When Ni3B7O13I in F-43c is calculated with r2SCAN+U, the m_e* (DOS) is 20 mₑ, the CB effective density of states at 300 K is 2.2e+21 cm⁻³, the E(next same-spin CB) − E(lowest CB) is 0.00 eV, the hole mass is 7.6 mₑ, the density of states effective mass of holes is 19 mₑ and the effective valence band density of states (300 K) is 2e+21 cm⁻³.
When Cs2RbTl3Br6 in C2/m is calculated with r2SCAN+rVV10, the m_e* (DOS) is 0.48 mₑ, the CB effective density of states at 300 K is 8.2e+18 cm⁻³, the energy separation between the two lowest conduction bands is 0.56 eV, the hole mass is 3.0 mₑ, the density of states effective mass of holes is 6.6 mₑ and the effective valence band density of states (300 K) is 4.2e+20 cm⁻³.
When Li₂TcF₆ in P3̄1m is calculated with r²SCAN, the m_e* (DOS) is 38 mₑ, the CB effective density of states at 300 K is 5.9e+21 cm⁻³, the E(next same-spin CB) − E(lowest CB) is 0.00 eV, the density of states effective mass of holes is 28 mₑ, the effective valence band density of states (300 K) is 3.8e+21 cm⁻³ and the valence-band separation E_v1 − E_v2 within the VBM spin channel is 0.00 eV.
When Ag₂Hg₇P₈Br₆ in C2/m is calculated with r²SCAN, the m_e* (DOS) is 0.99 mₑ, the CB effective density of states at 300 K is 2.5e+19 cm⁻³, the energy separation between the two lowest conduction bands is 0.68 eV, the hole mass is 0.83 mₑ, the density of states effective mass of holes is 1.6 mₑ and the effective valence band density of states (300 K) is 5e+19 cm⁻³.
When NaLiInBr₃ in P2₁/m is calculated with r2SCAN+rVV10, the m_e* (DOS) is 0.71 mₑ, the CB effective density of states at 300 K is 1.5e+19 cm⁻³, the energy separation between the two lowest conduction bands is 0.44 eV, the hole mass is 2.7 mₑ, the density of states effective mass of holes is 4.8 mₑ and the effective valence band density of states (300 K) is 2.7e+20 cm⁻³.
We ran r²SCAN on Na₂Pb₂MgO₆ in C2/m and found that its m_e* (DOS) is 0.37 mₑ, its CB effective density of states at 300 K is 5.6e+18 cm⁻³, its energy separation between the two lowest conduction bands is 2.68 eV, its hole mass is 4.3 mₑ, its density of states effective mass of holes is 8.4 mₑ and its effective valence band density of states (300 K) is 6.1e+20 cm⁻³.
When HgBeO₂ in I4̄2d is calculated with r²SCAN, the m_e* (DOS) is 0.28 mₑ, the CB effective density of states at 300 K is 3.8e+18 cm⁻³, the energy separation between the two lowest conduction bands is 4.80 eV, the hole mass is 2.2 mₑ, the density of states effective mass of holes is 6.5 mₑ and the effective valence band density of states (300 K) is 4.2e+20 cm⁻³.
When KCaUCl₆ in P3̄1c is calculated with r2SCAN+U, the m_e* (DOS) is 6.9 mₑ, the CB effective density of states at 300 K is 4.5e+20 cm⁻³, the E(next same-spin CB) − E(lowest CB) is 0.00 eV, the separation between E_c↑ and E_c↓ is 0.54 eV, the density of states effective mass of holes is 42 mₑ and the effective valence band density of states (300 K) is 6.8e+21 cm⁻³.
We ran r2SCAN+U on Na₂Ni(SeO₄)₂·2H₂O in P1̄ and found that its m_e* (DOS) is 0.56 mₑ, its CB effective density of states at 300 K is 1.1e+19 cm⁻³, its E(next same-spin CB) − E(lowest CB) is 0.36 eV, its hole mass is 8.6 mₑ, its density of states effective mass of holes is 11 mₑ and its effective valence band density of states (300 K) is 9.3e+20 cm⁻³.
We ran r²SCAN on NaLiMnSe2 in P3m1 and found that its m_e* (DOS) is 4.5 mₑ, its CB effective density of states at 300 K is 2.4e+20 cm⁻³, its E(next same-spin CB) − E(lowest CB) is 0.11 eV, its hole mass is 3.0 mₑ, its density of states effective mass of holes is 3.0 mₑ and its effective valence band density of states (300 K) is 1.3e+20 cm⁻³.
We ran r2SCAN+rVV10 on C2H3ON5 in P21/m and found that its m_e* (DOS) is 6.1 mₑ, its CB effective density of states at 300 K is 3.7e+20 cm⁻³, its energy separation between the two lowest conduction bands is 0.01 eV, its hole mass is 6.3 mₑ, its density of states effective mass of holes is 16 mₑ and its effective valence band density of states (300 K) is 1.6e+21 cm⁻³.
When NaTlMnBr₄ in P2₁/m is calculated with r2SCAN+U+rVV10, the m_e* (DOS) is 3.1 mₑ, the CB effective density of states at 300 K is 1.4e+20 cm⁻³, the E(next same-spin CB) − E(lowest CB) is 0.01 eV, the hole mass is 2.4 mₑ, the density of states effective mass of holes is 3.7 mₑ and the effective valence band density of states (300 K) is 1.8e+20 cm⁻³.
We ran r2SCAN+rVV10 on K2Mg3SiAs4 in C222 and found that its m_e* (DOS) is 0.83 mₑ, its CB effective density of states at 300 K is 1.9e+19 cm⁻³, its energy separation between the two lowest conduction bands is 0.76 eV, its hole mass is 0.73 mₑ, its density of states effective mass of holes is 1.2 mₑ and its effective valence band density of states (300 K) is 3.5e+19 cm⁻³.
When TlIF₆ in R3̄m is calculated with r²SCAN, the m_e* (DOS) is 3.1 mₑ, the CB effective density of states at 300 K is 1.4e+20 cm⁻³, the energy separation between the two lowest conduction bands is 0.29 eV, the hole mass is 1.5 mₑ, the density of states effective mass of holes is 2.1 mₑ and the effective valence band density of states (300 K) is 7.5e+19 cm⁻³.
We ran r²SCAN on CsY(NH2)4 in C2/c and found that its m_e* (DOS) is 0.48 mₑ, its CB effective density of states at 300 K is 8.4e+18 cm⁻³, its energy separation between the two lowest conduction bands is 1.28 eV, its hole mass is 4.1 mₑ, its density of states effective mass of holes is 5.9 mₑ and its effective valence band density of states (300 K) is 3.6e+20 cm⁻³.
When Ba₂LaPaAs₄ in P2/m is calculated with r2SCAN+rVV10, the m_e* (DOS) is 0.55 mₑ, the CB effective density of states at 300 K is 1e+19 cm⁻³, the energy separation between the two lowest conduction bands is 0.07 eV, the hole mass is 0.44 mₑ, the density of states effective mass of holes is 0.46 mₑ and the effective valence band density of states (300 K) is 7.7e+18 cm⁻³.
When defect chalcopyrite manganese gallium sulfide is calculated with r²SCAN, the m_e* (DOS) is 2.6 mₑ, the CB effective density of states at 300 K is 1e+20 cm⁻³, the E(next same-spin CB) − E(lowest CB) is 0.08 eV, the hole mass is 2.6 mₑ, the density of states effective mass of holes is 3.8 mₑ and the effective valence band density of states (300 K) is 1.9e+20 cm⁻³.
When BiMn₃O₈ in P4₃32 is calculated with r2SCAN+U, the m_e* (DOS) is 0.82 mₑ, the CB effective density of states at 300 K is 1.9e+19 cm⁻³, the E(next same-spin CB) − E(lowest CB) is 0.24 eV, the separation between E_c↑ and E_c↓ is 1.76 eV, the hole mass is 2.3 mₑ and the density of states effective mass of holes is 5.4 mₑ.
We ran r2SCAN+U on Al₂VF₉ in P3̄m1 and found that its m_e* (DOS) is 9.0 mₑ, its CB effective density of states at 300 K is 6.8e+20 cm⁻³, its E(next same-spin CB) − E(lowest CB) is 1.96 eV, its separation between E_c↑ and E_c↓ is 1.27 eV, its hole mass is 15 mₑ and its density of states effective mass of holes is 17 mₑ.
When NaPb₂LaBr₈ in P2/m is calculated with r2SCAN+rVV10, the m_e* (DOS) is 3.8 mₑ, the CB effective density of states at 300 K is 1.9e+20 cm⁻³, the energy separation between the two lowest conduction bands is 0.01 eV, the hole mass is 1.5 mₑ, the density of states effective mass of holes is 2.5 mₑ and the effective valence band density of states (300 K) is 1e+20 cm⁻³.
We ran r²SCAN on TlCuHfS3 in Cmcm and found that its m_e* (DOS) is 1.2 mₑ, its CB effective density of states at 300 K is 3.3e+19 cm⁻³, its energy separation between the two lowest conduction bands is 0.02 eV, its hole mass is 0.76 mₑ, its density of states effective mass of holes is 1.9 mₑ and its effective valence band density of states (300 K) is 6.7e+19 cm⁻³.
We ran r2SCAN+rVV10 on CsYHgSe₃ in Cmcm and found that its m_e* (DOS) is 0.29 mₑ, its CB effective density of states at 300 K is 4e+18 cm⁻³, its energy separation between the two lowest conduction bands is 0.73 eV, its hole mass is 0.69 mₑ, its density of states effective mass of holes is 1.1 mₑ and its effective valence band density of states (300 K) is 2.7e+19 cm⁻³.
We ran r²SCAN on CsK₂Mg₂F₇ in I4/mmm and found that its m_e* (DOS) is 0.59 mₑ, its CB effective density of states at 300 K is 1.2e+19 cm⁻³, its energy separation between the two lowest conduction bands is 1.68 eV, its hole mass is 2.4 mₑ, its density of states effective mass of holes is 8.0 mₑ and its effective valence band density of states (300 K) is 5.7e+20 cm⁻³.
We ran r²SCAN on FrCr₅S₈ in C2/m and found that its m_e* (DOS) is 3.9 mₑ, its CB effective density of states at 300 K is 1.9e+20 cm⁻³, its E(next same-spin CB) − E(lowest CB) is 0.08 eV, its hole mass is 2.0 mₑ, its density of states effective mass of holes is 4.3 mₑ and its effective valence band density of states (300 K) is 2.2e+20 cm⁻³.